DFT results

hexagonal Ba₄In₁₃Pt₉ (P6̄m2, No. 187) by DFT-r2SCAN => D(EF) 0.43 per eV per atom
monoclinic ordered Y₂BiTe₀.₅Se₀.₅ (P2/m, No. 10) by r2SCAN+rVV10 => modulus of rigidity (G) 39.2 GPa, Young's modulus of elasticity 98.4 GPa, lateral contraction ratio ν 0.26, volumetric mass density 7.09 g/cm³, inverse volume compressibility 67.1 GPa, Ranganathan–Ostoja-Starzewski anisotropy index 1.6
Hf5Pd3 (P4/mmm), (110) surface, 11.4 Å film by MVS => work function Φ 3.9 eV
triclinic C₁₈H₁₂Dy₂O₁₄ (P1̄, No. 2) by r2SCAN+rVV10 shifted to the HSE06 gap (remark: 4f levels left out) => optical absorption edge at 1 μm⁻¹ (direct transitions only) 4.36 eV, calculated blueshift of the absorption onset from the bandgap 0.03 eV, optical absorption edge at 10 μm⁻¹ (direct transitions only) 4.78 eV, absorption coefficient at 589 nm from direct transitions 0.00 per μm, ideal solar cell efficiency η (thickness L = 0.5 μm, direct absorption) 0.0 %
monoclinic S₃Ta (P2₁/m, No. 11) by r2SCAN+rVV10 shifted to the HSE06 gap => long-wavelength refractive index 3.68, ε_inf 13.6, refractive index at 589 nm 4.10, static electronic birefringence 1.136, optical anisotropy Δn (589 nm) 1.916, optical absorption edge at 1 μm⁻¹ (direct transitions only) 0.88 eV
tetragonal O₆TaTi₂ (P4₂nm, No. 102) by r2SCAN+U shifted to the HSE06 gap => calculated blueshift of the absorption onset from the bandgap 0.36 eV, optical absorption edge at 10 μm⁻¹ (direct transitions only) 2.15 eV, ideal solar cell efficiency η (thickness L = 0.5 μm, direct absorption) 18.0 %
rhombohedral F₆Li₂MgMn (R3, No. 146) by r2SCAN+U => hole effective mass along [001] 14 mₑ
monoclinic IrLa₃Rh (C2/m, No. 12) by DFT-r2SCAN => absorptive part ε2 of the interband dielectric function averaged from 800 to 2500 nm 29